* CaBiO$_{3}$ (C2/c): DFT (r2SCAN) CBM effective mass 0.59 m_e